DFT results

orthorhombic IrPtGe2 (Pmc21), 193Ir Mössbauer parameters / DFT-r2SCAN / isomer shift (IS) at the Ir site relative to Ir metal -0.77 mm/s